Computed values

Within r²SCAN, tetragonal La₂NTeF (I4̄m2, no. 119) is found to have a max. EO coefficient r_ij of 13.3 pm/V, a largest EO figure of merit n³r of 239 pm/V and a largest electro-optic n³r normalised to the permittivity along the field of 6.50 pm/V.
Within r2SCAN and r2SCAN+rVV10, orthorhombic Ga₂Te₅ (digallium pentatelluride) (Cmc2₁, no. 36) is found to have a max. EO coefficient r_ij of 11.4 pm/V, a largest EO figure of merit n³r of 435 pm/V and a largest electro-optic n³r normalised to the permittivity along the field of 34.0 pm/V.
tetragonal Cu₂ZnTiS₄ (I4̄2m, no. 121) was studied in r²SCAN, where its max. EO coefficient r_ij equals 4.22 pm/V, its largest EO figure of merit n³r equals 133 pm/V and its largest electro-optic n³r normalised to the permittivity along the field equals 10.1 pm/V.
hexagonal Nd₃CuSiS₇ (P6₃, no. 173) was studied in r²SCAN, where its max. EO coefficient r_ij equals 1.17 pm/V, its largest EO figure of merit n³r equals 19.5 pm/V and its largest electro-optic n³r normalised to the permittivity along the field equals 1.26 pm/V.